Calculated properties

[r²SCAN] Pb2HgO2F2 (C2/m): electron mass within layers = 0.75 m_e, electron density of states mass = 1.1 m_e, effective density of conduction states at 300 K = 2.9e+19 per cm³, distance to the next conduction band = 0.89 eV, hole mass = 1.8 m_e, hole mass within layers = 2.4 m_e
[DFT-LDA] C15 Co2Ta: density of states within about 0.2 eV of the Fermi level = 1.656 states/eV per atom, largest spin moment on one atom = 0.000 μB
[r²SCAN] Au2BPd3 (Immm): field gradient Vzz (B) = 0.18 ×10²¹ V/m², field gradient's asymmetry (B) = 0.83, quadrupole coupling size (B) = 0.177 MHz, highest NQR line (B) = 0.098 MHz
[r²SCAN] In3NiRh2Y3 (P-62m): interband ε2 (0.5 eV) = 72, interband ε2 (0.75 eV) = 50, interband ε2 (1 eV) = 37, interband ε2 (1.25 eV) = 28, interband ε2 (1.5 eV) = 20, interband ε2 (2 eV) = 17
[HSE06 with spin–orbit coupling] Al2GeO4 (Ama2), negative charge carriers (e⁻): Seebeck coefficient at 300 K (doping 1e+18 per cm³) = -504 μV/K, Seebeck coefficient at 300 K (doping 1e+19 per cm³) = -310 μV/K, Seebeck coefficient at 300 K (doping 1e+20 per cm³) = -155 μV/K, Seebeck coefficient at 300 K (doping 1e+21 per cm³) = -70 μV/K
[r²SCAN] Ga3Rh (Cmcm): phonon energy below which half of the resistivity at 77 K lies = 9.5 meV
[r2SCAN+rVV10] trigonal MgI2 (0001) on cubic Ge (111): work of separation = 0.404 J/m², shortest distance across = 3.78 Å, interface dipole = -0.437 eV
[r²SCAN] ScTi5Ga3 (P63/mcm): electrons per atom (filled shells, Ga 4p) = 2.7, band centre from the Fermi level (filled shells, Ga 4p) = -2.38 eV